Simulation summary

## SnSr₅Te₆ in No. 12
r2SCAN+rVV10 results
energy above hull: 24 meV/atom
cohesive energy: 4.07 eV/atom
density: 5.04 g/cm³
formation energy with spin-orbit coupling: -1.714 eV/atom

## FeLuSr₂O₆ in No. 225
r2SCAN+U results
electron density of states mass: 4.8 m_e
effective density of conduction states at 300 K: 2.7e+20 per cm³
distance to the next conduction band of its spin: 0.04 eV
hole mass: 2.9 m_e
hole density of states mass: 5.9 m_e
effective density of valence states at 300 K: 3.6e+20 per cm³

## V₂ZrSrO₈ in No. 12, hole carriers
HSE06 + SOC results
highest power factor over relaxation time (300 K): 8.9 ×10¹⁰ W/(m K² s)
highest power factor over relaxation time (600 K): 24 ×10¹⁰ W/(m K² s)
highest power factor over relaxation time (900 K): 31 ×10¹⁰ W/(m K² s)

## Nd₂CaNS₂ in No. 164
DFT-r2SCAN results
remark: 4f moments left out
net magnetic moment: 0.00 μB/atom

## Cu₃Pt₄Ge in No. 139
DFT-r2SCAN results
unscreened plasma energy of free electrons: 6.41 eV
least unscreened plasma energy over polarisations: 5.86 eV
plasmonic quality −ε1/ε2 at 633 nm: 0.08
sunlight absorbed by an opaque piece: 37 %
daylight through a 10 nm film: 23 %
width of hyperbolic range: 0.00 eV

## C12H17NO6 in P21
r2SCAN+rVV10 results
mean Bader basin volume (C): 8.7 Å³
mean Bader basin volume (H): 4.9 Å³
mean Bader basin volume (O): 16.3 Å³
mean Bader basin volume (N): 12.4 Å³

## Cu₄SrSb₂ in No. 136
DFT-r2SCAN results
resistivity times mean free path along worst axis: 30.0 ×10⁻¹⁶ Ω m²

## PtNi in No. 166, +2.25% (101̄0) biaxial strain
DFT-r2SCAN results
volume: 13.7 Å³/atom

## zircon-type ZrSiO₄, Beᵢ migration, q=+2
DFT-r2SCAN results
migration barrier (along [0 0 1]): 0.37 eV
upper bound on the migration barrier (in all three dimensions): 2.81 eV

## In₂NiZr₆ in No. 189
DFT-r2SCAN results
lowest optical phonon at the zone centre (negative if imaginary): 74.30 cm⁻¹

## MgGeS₃ in No. 12
r2SCAN+rVV10 results
field gradient Vzz (Mg): 1.85 ×10²¹ V/m²
field gradient's asymmetry (Mg): 0.06
quadrupole coupling size (Mg): 8.88 MHz
highest NQR line (Mg): 2.66 MHz
field gradient Vzz (Ge): -4.18 ×10²¹ V/m²
field gradient's asymmetry (Ge): 0.84

## C₁₀H₁₀Br₂Cl₄N₂O₂U in No. 12
r2SCAN+rVV10 results
mean Bader basin volume (Cl): 31.8 Å³

## TaAlB4 in P6/mmm
DFT-PBEsol results
bulk modulus: 230 GPa

## InIr₂RhB in No. 123
DFT-r2SCAN results
mean Bader charge (Rh): -0.17 e
mean Bader charge (Ir): -0.47 e
mean Bader charge (In): 1.03 e
mean Bader charge (B): 0.07 e

## K₃CrAs₂O₈ in No. 164
r2SCAN+U results
electrons per atom (filled shells, As 4p): 1.2
band centre from the valence band top (filled shells, As 4p): -4.82 eV
electrons per atom (filled shells, O 2p): 5.1
band centre from the valence band top (filled shells, O 2p): -2.48 eV

## MgZrN2 in I41/amd
DFT-r2SCAN results
electron mass (in the ab plane): 0.21 m_e
electron mass (along c): 1.5 m_e

## RuNiTi₂Sb₂ in No. 122
DFT-r2SCAN results
electron mass (in the ab plane): 0.93 m_e
electron mass (along c): 1.8 m_e

## NbMg₂Sb₃ in No. 63
SCAN results
remark: doubtful: it includes the strain energy of another functional's geometry
formation energy: -0.11 eV/atom

## copper germanium selenide in No. 9, hole carriers
r2SCAN + SOC results
remark: The undoped crystal's own electrons and holes change the coefficient by 10 μV/K or more up to 10¹⁹ per cm³ at 300 K, up to 10²⁰ at 600 K and up to 10²⁰ at 900 K, and the second set's often at heavier doping and lower temperature too. Those values, of which some even have their sign reversed, hang on the gap, and on giving electrons and holes the same relaxation time. r2SCAN usually makes a gap too narrow. HSE06 gives these bands a gap of 0.42 eV
highest power factor over relaxation time (300 K): 12 ×10¹⁰ W/(m K² s)
highest power factor over relaxation time (600 K): 34 ×10¹⁰ W/(m K² s)
highest power factor over relaxation time (900 K): 51 ×10¹⁰ W/(m K² s)

## PaRb₃Ge₂Te₆ in No. 12
r2SCAN+rVV10 results
nearest neighbours (Pa–Te): 3.01 Å
nearest neighbours (Ge–Te): 3.03 Å
nearest neighbours (Rb–Te): 3.62 Å

## PtCuBa₃O₆ in No. 15
DFT-HSE06 results
calculated least direct gap: 3.25 eV
calculated band gap with spin-orbit coupling: 3.17 eV

## InSrTl₂Cl₅ in No. 36
r2SCAN+rVV10 results
electrons per atom (filled shells, Tl 6s): 1.9
band centre from the valence band top (filled shells, Tl 6s): -3.54 eV
electrons per atom (filled shells, Tl 6p): 0.8
electrons per atom (filled shells, In 5s): 1.9
band centre from the valence band top (filled shells, In 5s): -1.95 eV
electrons per atom (filled shells, In 5p): 0.8

## cubic zirconium oxide sulfide
HSE06 with spin-orbit coupling results
excess of the least direct gap over the band gap by HSE06 with spin-orbit coupling: 0.74 eV
narrowing of HSE06's band gap by spin-orbit coupling: 0.05 eV

## MoTiHf₄ in No. 38
DFT-PBEsol results
volume: 19.6 Å³/atom

## Fe₂SrB₆ in No. 71
DFT-r2SCAN results
net magnetic moment: 0.00 μB/atom

## amorphous Si46Al31Mg23 oxide
DFT-r2SCAN results
remark: a learned potential made the glass
static dielectric constant: 6.335

## Mo₂NbTa₂ in No. 12
DFT-r2SCAN results
width of hyperbolic range: 0.00 eV
mean interband ε2 from 800 to 2500 nm: 49

## SnGaCa₄ in No. 123
DFT-r2SCAN results
resistivity times mean free path, ρλ (along c): 77.91 10⁻¹⁶ Ω m²

## C₄H₁₆Mn₂N₂O₁₄P₂ in No. 14
r2SCAN+U+rVV10 results
energy above hull: 56 meV/atom
density: 2.29 g/cm³

## cubic SrTiO₃ (100)/trigonal La₂O₂S (011̄1)
r2SCAN+rVV10 with HSE06 band edges results
valence offset (film less substrate): -0.710 eV
conduction offset (film less substrate): -1.46 eV

## HfZnPN in R-3m
HSE06 + SOC results
undoped Seebeck coefficient (a, 600 K): 220 μV/K
undoped Seebeck coefficient (a, 900 K): 157 μV/K
undoped Seebeck coefficient (c, 600 K): -188 μV/K
undoped Seebeck coefficient (c, 900 K): -149 μV/K

## CaScB12 in P4/mmm
DFT-r2SCAN results
states at the Fermi level: 0.097 per eV per atom